formula	symmetry	method	result
rhombohedral YMgFe2	R3m	r²SCAN	conventional cell volume (hexagonal axes) 463.0 Å³; number of atoms in the cell 24; volume per atom 19.29 Å³
Ni4CuIn5	P4/m	r²SCAN	unit cell volume 154.2 Å³; number of formula units Z 1
Mg2In2Se5	P-3m1	rev-vdW-DF2	volume of the unit cell 234.0 Å³; number of atoms in the cell 9
beta-BaHfP2O8	-	r²SCAN	cell volume V 180.3 Å³; number of atoms in the cell 12; volume per atom 15.03 Å³
ZnCdGa4O8	F-43m	SevenNet-l3i5 (machine-learned potential)	conventional cell volume 639.0 Å³; number of formula units Z 4
rhombohedral LiBaI3	R-3c	r²SCAN+rVV10	volume of the unit cell (hexagonal axes) 1087 Å³; number of atoms in the cell 30
W31Rh	Fm-3m	r²SCAN	unit-cell volume (Z = 4) 2029 Å³
rhombohedral CdAl4P4Se	R3m	vdW-DF-cx	unit-cell volume (hexagonal axes) 667.0 Å³; number of formula units Z 3